Bi1 Cu1 O3 (space group Pnma, no. 62), neutral Cu vacancy defect (Vac_Cu), Cu-rich / DFT (r2SCAN) / formation energy E_f 3.69 eV
K1 Li1 Te2 Zn1 (space group I-4m2, no. 119), neutral Zn vacancy defect (Vac_Zn), Zn-rich / DFT (r2SCAN) / formation energy E_f 2.48 eV